First-principles data

Calculations on the strontium cadmium fluoride SrCdF₄ (No. 123) with PET-MAD-S 1.6 (machine-learned potential) yield a volume of the conventional unit cell of 87.05 Å³ and a number of formula units Z of 1.
With PBEsol, we obtain for Na4ZnBi2 (R-3m) a cell volume (hexagonal axes, Z = 3) of 701.7 Å³ and a volume per atom of 33.41 Å³.
Calculations on the lithium silicide Li₈Si (No. 139) with PET-OMAD-S (machine-learned potential) yield a unit cell volume (18 atoms) of 309.1 Å³.
Calculations on Y2CdPb3 (Cmmm) with r2SCAN yield a cell volume (Z = 2) of 325.6 Å³.
With r2SCAN, we obtain for the lanthanum titanium oxide La₅Ti₅O₁₇ (No. 58) a unit cell volume of 681.5 Å³ and a number of atoms in the cell of 54.
With LDA, we obtain for Sc2RuBe2 (P4/mbm) a unit-cell volume of 140.1 Å³, a number of formula units Z of 2 and a volume per atom of 14.01 Å³.
With revPBE, we obtain for the tantalum vanadium titanium carbide Ta₂VTiC₂ (No. 156) a volume of the unit cell (Z = 1) of 79.36 Å³ and a volume per atom of 13.23 Å³.
With r2SCAN, we obtain for W₂Fe₄MgBa₅KRbO₁₉ (No. 186) a unit cell volume (66 atoms) of 1001 Å³ and a volume per atom of 15.17 Å³.
With r2SCAN+SOC, we obtain for Fr6Te2SeS (P3) a cell volume of 502.1 Å³, a number of formula units Z of 1 and a volume per atom of 50.21 Å³.
Calculations on Zr2SeS3 (Pm) with rVV10 yield a cell volume V of 143.3 Å³ and a number of formula units Z of 1.
With SevenNet-l3i5+D3(BJ) (machine-learned potential), we obtain for the indium gallium aluminum nitride InGa₂Al₃N₆ (No. 157) a conventional cell volume (12 atoms) of 138.6 Å³.
Calculations on PbB₂CGe (No. 46) with PBEsol yield a unit cell volume (Z = 4) of 314.3 Å³.
Calculations on the titanium niobium selenide TiNbSe (No. 129) with HSE06+D3(BJ) yield a unit cell volume of 101.0 Å³ and a number of formula units Z of 2.
Calculations on the cobalt sulfide CoS₂ (No. 164) with r2SCAN+rVV10 yield a unit cell volume of 44.73 Å³ and a number of atoms in the cell of 3.
With r2SCAN+rVV10, we obtain for C12H22Br2 (C2/c) a unit cell volume (Z = 4) of 1230 Å³.
Calculations on Ge₃S₅ (No. 4) with r2SCAN+rVV10 yield a volume of the conventional unit cell of 377.3 Å³ and a number of atoms in the cell of 16.
With rVV10, we obtain for GeSe (No. 156) a cell volume (Z = 1) of 54.20 Å³.
Calculations on CdSnSeTe (No. 160) with PBE yield a unit cell volume (hexagonal axes, 12 atoms) of 338.3 Å³ and a volume per atom of 28.19 Å³.
With r2SCAN, we obtain for the niobium aluminum nitride Nb₂AlN (No. 194) a unit cell volume of 111.5 Å³, a number of atoms in the cell of 8 and a volume per atom of 13.94 Å³.
Calculations on rock-salt ScN (Fm-3m) with PBE yield a cell volume of 92.21 Å³, a number of formula units Z of 4 and a volume per atom of 11.53 Å³.
With HSE06, we obtain for NaGa3SnP4 (P3m1) a unit cell volume (Z = 1) of 197.6 Å³ and a volume per atom of 21.96 Å³.
Calculations on the potassium beryllium antimonide KBeSb (No. 187) with r2SCAN yield a volume of the unit cell of 83.37 Å³, a number of formula units Z of 1 and a volume per atom of 27.79 Å³.
With r2SCAN+U+rVV10, we obtain for the iron iridium bromide FeIrBr₆ (No. 5) a unit cell volume of 428.6 Å³ and a number of formula units Z of 2.
With r2SCAN, we obtain for Ba4Mg3Al4O12 (I4/mmm) a conventional cell volume of 952.2 Å³ and a number of atoms in the cell of 46.